DFT results

Q: What does r2SCAN give for orthorhombic PtCoTi [Cmcm]?
A: The energy above hull (E<sub>hull</sub>) is 59 meV/atom, the cohesive energy per atom is 5.64 eV per atom, the electronic DOS g(E<sub>F</sub>) is 0.54 per eV per atom, the γ<sub>band</sub> is 3.84 mJ/(mol K²), the theoretical density is 12.15 g/cm³ and the formation energy with SOC is -0.606 eV per atom.

Q: What does r2SCAN+U give for trigonal MoMn<sub>2</sub>Ba<sub>3</sub>O<sub>9</sub> [P-3m1]?
A: The energy above hull (E<sub>hull</sub>) is 9 meV/atom, the electronic DOS g(E<sub>F</sub>) is 0.03 per eV per atom, the γ<sub>band</sub> is 1.1 mJ/(mol K²) and the theoretical density is 6.43 g/cm³.

Task: estimate the r2SCAN+rVV10 result for tetragonal AuSe [I4/m].
Answer: energy above hull (E<sub>hull</sub>) 74 meV/atom, cohesive energy per atom 3.27 eV per atom, electronic DOS g(E<sub>F</sub>) 0.25 per eV per atom, γ<sub>band</sub> 1.20 mJ/(mol K²), theoretical density 9.69 g/cm³ and formation energy with SOC -0.007 eV per atom
When AuSe (α, C2/m) is measured, the formation enthalpy is -1.9 kcal/mol (298 K).

Task: estimate the r2SCAN result for cubic NbTi<sub>3</sub>N [Pm-3m].
Answer: energy above hull (E<sub>hull</sub>) 67 meV/atom, cohesive energy per atom 5.86 eV per atom, electronic DOS g(E<sub>F</sub>) 0.55 per eV per atom, γ<sub>band</sub> 6.45 mJ/(mol K²) and theoretical density 5.75 g/cm³

Q: What does r2SCAN give for YFe5P3 [Pnma]?
A: The energy above hull (E<sub>hull</sub>) is 22 meV/atom, the cohesive energy per atom is 4.80 eV per atom, the electronic DOS g(E<sub>F</sub>) is 0.46 per eV per atom, the γ<sub>band</sub> is 9.81 mJ/(mol K²) and the theoretical density is 6.39 g/cm³.

Task: estimate the r2SCAN+U result for tetragonal Mn<sub>4</sub>BaO<sub>8</sub> [I4/m].
Answer: energy above hull (E<sub>hull</sub>) 56 meV/atom, electronic DOS g(E<sub>F</sub>) 0.17 per eV per atom, γ<sub>band</sub> 5.2 mJ/(mol K²) and theoretical density 5.60 g/cm³
In the lab, Mn4BaO8 (hollandite) shows a density of 4.9 g/cm³.

Q: What does r2SCAN+rVV10 give for Ca3Y3ScSe8 [R-3m]?
A: The energy above hull (E<sub>hull</sub>) is 21 meV/atom, the cohesive energy per atom is 5.22 eV per atom, the electronic DOS g(E<sub>F</sub>) is 0.27 per eV per atom, the γ<sub>band</sub> is 9.8 mJ/(mol K²) and the theoretical density is 4.61 g/cm³.

Q: What does r2SCAN+rVV10 give for monoclinic ZrY<sub>2</sub>Rb<sub>3</sub>S<sub>6</sub> [C2/m]?
A: The energy above hull (E<sub>hull</sub>) is 39 meV/atom, the cohesive energy per atom is 4.98 eV per atom, the electronic DOS g(E<sub>F</sub>) is 0.39 per eV per atom, the γ<sub>band</sub> is 10.9 mJ/(mol K²) and the theoretical density is 3.87 g/cm³.

Task: estimate the r2SCAN+rVV10 result for Ba6Sn2NS [Fm-3m].
Answer: energy above hull (E<sub>hull</sub>) 84 meV/atom, cohesive energy per atom 3.87 eV per atom, electronic DOS g(E<sub>F</sub>) 0.79 per eV per atom, γ<sub>band</sub> 18.5 mJ/(mol K²), theoretical density 4.88 g/cm³ and formation energy with SOC -1.052 eV per atom

Task: estimate the r2SCAN result for cubic GaNi<sub>5</sub>Se<sub>8</sub> [F-43m].
Answer: energy above hull (E<sub>hull</sub>) 36 meV/atom, cohesive energy per atom 3.70 eV per atom, electronic DOS g(E<sub>F</sub>) 0.35 per eV per atom, γ<sub>band</sub> 11.5 mJ/(mol K²) and theoretical density 6.27 g/cm³

Task: estimate the r2SCAN result for Mo2Cr [Cmcm].
Answer: energy above hull (E<sub>hull</sub>) 143 meV/atom, cohesive energy per atom 4.77 eV per atom, electronic DOS g(E<sub>F</sub>) 0.39 per eV per atom, γ<sub>band</sub> 2.76 mJ/(mol K²) and theoretical density 9.32 g/cm³

Task: estimate the r2SCAN result for rhombohedral AlPtMgBa [R3m].
Answer: energy above hull (E<sub>hull</sub>) 97 meV/atom, cohesive energy per atom 3.90 eV per atom, electronic DOS g(E<sub>F</sub>) 0.49 per eV per atom, γ<sub>band</sub> 4.60 mJ/(mol K²), theoretical density 5.94 g/cm³ and formation energy with SOC -0.632 eV per atom

Task: estimate the r2SCAN result for rhombohedral Hf<sub>3</sub>MnSe<sub>6</sub> [R-3].
Answer: energy above hull (E<sub>hull</sub>) 8 meV/atom, cohesive energy per atom 5.14 eV per atom, electronic DOS g(E<sub>F</sub>) 0.30 per eV per atom, γ<sub>band</sub> 7.1 mJ/(mol K²), theoretical density 7.71 g/cm³ and formation energy with SOC -1.388 eV per atom

Task: estimate the r2SCAN result for monoclinic Pd<sub>2</sub>Ni<sub>2</sub>Ti<sub>2</sub>ZrAs<sub>4</sub> [Pm].
Answer: energy above hull (E<sub>hull</sub>) 16 meV/atom, cohesive energy per atom 4.81 eV per atom, electronic DOS g(E<sub>F</sub>) 0.15 per eV per atom, γ<sub>band</sub> 4.0 mJ/(mol K²) and theoretical density 7.62 g/cm³

Task: estimate the r2SCAN result for monoclinic LaBaN<sub>4</sub> [C2].
Answer: energy above hull (E<sub>hull</sub>) 31 meV/atom, cohesive energy per atom 5.02 eV per atom, electronic DOS g(E<sub>F</sub>) 0.53 per eV per atom, γ<sub>band</sub> 7.50 mJ/(mol K²) and theoretical density 5.64 g/cm³

Q: What does r2SCAN give for tetragonal Pd<sub>5</sub>Sr<sub>2</sub>As<sub>2</sub> [P4/mmm]?
A: The energy above hull (E<sub>hull</sub>) is 104 meV/atom, the cohesive energy per atom is 4.03 eV per atom, the electronic DOS g(E<sub>F</sub>) is 0.40 per eV per atom, the γ<sub>band</sub> is 8.37 mJ/(mol K²) and the theoretical density is 7.90 g/cm³.

Q: What does r2SCAN give for BaCu5As3 [Cmcm]?
A: The energy above hull (E<sub>hull</sub>) is 8 meV/atom, the cohesive energy per atom is 3.71 eV per atom, the electronic DOS g(E<sub>F</sub>) is 0.36 per eV per atom, the γ<sub>band</sub> is 7.65 mJ/(mol K²) and the theoretical density is 7.29 g/cm³.

Task: estimate the r2SCAN result for Y4Ni2C5 [Pmm2].
Answer: energy above hull (E<sub>hull</sub>) 0.0 meV/atom, cohesive energy per atom 6.28 eV per atom, electronic DOS g(E<sub>F</sub>) 0.24 per eV per atom, γ<sub>band</sub> 6.2 mJ/(mol K²) and theoretical density 5.67 g/cm³

Task: estimate the r2SCAN+U result for rhombohedral Os<sub>2</sub>NiBa<sub>4</sub>O<sub>12</sub> [R-3m].
Answer: energy above hull (E<sub>hull</sub>) 0.0 meV/atom, electronic DOS g(E<sub>F</sub>) 0.27 per eV per atom, γ<sub>band</sub> 12.2 mJ/(mol K²), theoretical density 7.58 g/cm³ and formation energy with SOC -2.203 eV per atom

Q: What does r2SCAN give for monoclinic Sn<sub>2</sub>Au<sub>3</sub>Ag<sub>3</sub> [C2/m]?
A: The energy above hull (E<sub>hull</sub>) is 98 meV/atom, the cohesive energy per atom is 3.17 eV per atom, the electronic DOS g(E<sub>F</sub>) is 0.29 per eV per atom, the γ<sub>band</sub> is 5.52 mJ/(mol K²), the theoretical density is 12.41 g/cm³ and the formation energy with SOC is 0.006 eV per atom.

Task: estimate the r2SCAN result for monoclinic ZnAuPt [P2/m].
Answer: energy above hull (E<sub>hull</sub>) 83 meV/atom, cohesive energy per atom 3.86 eV per atom, electronic DOS g(E<sub>F</sub>) 0.22 per eV per atom, γ<sub>band</sub> 1.59 mJ/(mol K²), theoretical density 16.45 g/cm³ and formation energy with SOC -0.323 eV per atom

Task: estimate the r2SCAN result for orthorhombic AlRhZr<sub>2</sub> [Amm2].
Answer: energy above hull (E<sub>hull</sub>) 94 meV/atom, cohesive energy per atom 5.73 eV per atom, electronic DOS g(E<sub>F</sub>) 0.70 per eV per atom, γ<sub>band</sub> 6.60 mJ/(mol K²) and theoretical density 6.84 g/cm³

Task: estimate the r2SCAN result for hexagonal TlMgLa [P-62m].
Answer: energy above hull (E<sub>hull</sub>) 0.0 meV/atom, cohesive energy per atom 3.06 eV per atom, electronic DOS g(E<sub>F</sub>) 0.08 per eV per atom, γ<sub>band</sub> 0.57 mJ/(mol K²), theoretical density 7.10 g/cm³ and formation energy with SOC -0.528 eV per atom

Task: estimate the r2SCAN result for LaPt4B [P6/mmm].
Answer: energy above hull (E<sub>hull</sub>) 3 meV/atom, cohesive energy per atom 6.36 eV per atom, electronic DOS g(E<sub>F</sub>) 0.28 per eV per atom, γ<sub>band</sub> 3.96 mJ/(mol K²), theoretical density 15.39 g/cm³ and formation energy with SOC -0.853 eV per atom